First-principles data

[PBE+D3(BJ)] WSeTe [R3m]: unit cell volume (hexagonal axes) = 198.6 Å³, number of atoms in the cell = 9
[MACE-MPA-0 (machine-learned potential)] BaCuSeO6 [P312]: unit cell volume (Z = 1) = 129.3 Å³
[r²SCAN+rVV10] 3R-MoS2 [R3m]: unit cell volume (hexagonal axes, 9 atoms) = 162.3 Å³
[MACE-MPA-0+D3(BJ) (machine-learned potential)] SrCa2Ga4O9 [R32]: unit cell volume (hexagonal axes, 48 atoms) = 565.5 Å³